DFT results

compound	space group	method	result
Ti5Co	P63/mmc	r²SCAN	Curie temp. 53 K; mean-field estimate of the ordering temperature 64 K; paramagnetic Curie temperature θ$_{p}$ 64 K; magnon bandwidth 120 meV
CoFeMg₂Ge₂	Ibam, no. 72	r²SCAN	Curie temp. 883 K; mean-field estimate of the ordering temperature 1320 K; paramagnetic Curie temperature θ$_{p}$ -55 K; magnon bandwidth 633 meV
Y$_{5}$Zn$_{2}$Te$_{2}$	Cmcm	r²SCAN	Curie temp. 108 K; mean-field estimate of the ordering temperature 206 K; paramagnetic Curie temperature θ$_{p}$ 173 K; magnon bandwidth 328 meV
LiLa$_{2}$TcO$_{6}$	P2$_{1}$/c	r²SCAN	Curie temp. 33 K; mean-field estimate of the ordering temperature 46 K; paramagnetic Curie temperature θ$_{p}$ 46 K; magnon bandwidth 29 meV; spin stiffness D 47 meV Å²; exchange stiffness A 0.31 pJ/m